1. Ga2AlN3 (space group Imm2, orthorhombic), nitrogen interstitial, in the growth that favours it most: r²SCAN with HSE06 band edges formation energy with the Fermi level at midgap 5.48 eV
2. PrHg (100)/Sr2Nb2O7 (010): r²SCAN+rVV10 with HSE06 band edges (remark: this method failed a lab check: a barrier's change between two metals on one substrate; 4f levels left out) φBn -0.133 eV, φBp 4.19 eV